formula  symmetry  method  intraband plasma frequency [eV]  rms band velocity at the Fermi level [×10⁵ m/s]  ρ·λ [×10⁻¹⁶ Ω m²]  lowest plasma frequency ω_p [eV]  maximum plasma energy ħω_p [eV]  ρλ along the most favorable axis [×10⁻¹⁶ Ω m²]
Fe3Co5  Cmmm  DFT-r2SCAN  7.25  5.84  7.26  7.07  7.34  6.80
Mo2Rh9Cu  P4/mmm  DFT-r2SCAN  5.09  4.57  9.13  4.00  5.56  7.63
Mg6Pt5  Cmmm  DFT-r2SCAN  5.32  7.69  14.6  3.73  6.13  11.0
La2Zn2In3  Cmcm  DFT-r2SCAN  2.42  4.56  40.5  1.71  3.30  21.9
NiRu2B2  P4/mbm  DFT-r2SCAN  3.87  2.99  11.0  3.82  3.97  9.80
NbVGaC  P63mc  DFT-r2SCAN  4.02  3.79  12.9  2.64  4.56  10.5
Ir2Ga2Si  P-3m1  DFT-r2SCAN  5.93  7.36  10.8  4.81  6.41  9.46
CaCu2GaAl  P4/nmm  DFT-r2SCAN  5.93  7.48  11.1  4.86  6.39  9.25
Hf3Cu2  I4/mmm  DFT-r2SCAN  3.74  3.76  14.4  2.48  4.24  11.2
Sc12In3Sn  P4/mmm  DFT-r2SCAN  2.38  2.63  26.0  2.14  2.49  23.7
ScTi3Ru4  Pmmm  DFT-r2SCAN  4.91  7.36  15.8  4.26  5.28  13.4
Ta2GeC  P6_3/mmc  DFT-r2SCAN  4.78  6.55  15.2  4.53  5.24  12.9